Formula; Symmetry; Method; Result
In2Sb2Se3Te3; Imm2; LDA; "unit cell volume 541.5 Å³; number of formula units Z 2"
La3PdGa; Cmmm; r2SCAN; unit-cell volume (20 atoms) 571.6 Å³
NaCaLuH6; P-6; PET-OMat-S (machine-learned potential); "volume of the conventional unit cell 98.05 Å³; number of atoms in the cell 9"
ScMoCrGa; P4_2/mmc; r2SCAN+rVV10; unit cell volume (Z = 2) 133.4 Å³
HfWN2; P-6m2; PET-OMAD-S (machine-learned potential); "volume of the conventional unit cell (4 atoms) 49.43 Å³; volume per atom 12.36 Å³"
KSbSTe; P2_1/m; MACE-MPA-0 (machine-learned potential); "volume of the unit cell 256.8 Å³; number of atoms in the cell 8"
LuBiAl2O6; P4/mmm; PBE; "cell volume V 104.3 Å³; number of atoms in the cell 10"
SrBiO3; R-3; MACE-MPA-0 (machine-learned potential); volume of the unit cell (hexagonal axes, 30 atoms) 486.3 Å³
Ta3Nb3V2N8; P3m1; MACE-MPA-0 (machine-learned potential); "cell volume 167.2 Å³; number of atoms in the cell 16; volume per atom 10.45 Å³"
Al7InN4P4; Cm; LDA; "conventional cell volume 478.6 Å³; number of atoms in the cell 32"
YSc2AlN4; I4/mmm; PET-MAD-S 1.6 (machine-learned potential); "unit-cell volume 185.5 Å³; number of formula units Z 2"
GeSiO4; C2221; SevenNet-l3i5 (machine-learned potential); cell volume V (24 atoms) 369.4 Å³